First-principles data

crystal, space group, functional, result
B2 TiRu, Pm-3m, HISS, volume of the conventional unit cell (2 atoms) 28.33 Å³
RbKBa5Sr, Amm2, PBEsol, volume of the conventional unit cell 990.6 Å³; number of atoms in the cell 16
NbTe, P-6m2, r²SCAN, volume of the conventional unit cell (2 atoms) 43.35 Å³; volume per atom 21.67 Å³
Al2Cu, P4/mmm, PET-OMat-S (machine-learned potential), volume of the conventional unit cell 48.77 Å³; number of atoms in the cell 3; volume per atom 16.26 Å³
La2Er2In2O, I4/mmm, r²SCAN, volume of the conventional unit cell 380.8 Å³; number of atoms in the cell 14
SrAsH, P21/m, GAM, volume of the conventional unit cell 142.5 Å³; number of atoms in the cell 6; volume per atom 23.76 Å³
Nb12Ga6B5C, P-31m, r²SCAN, volume of the conventional unit cell (24 atoms) 360.0 Å³
Ga3P2As, P-4m2, r²SCAN, volume of the conventional unit cell 252.6 Å³; number of formula units Z 2; volume per atom 21.05 Å³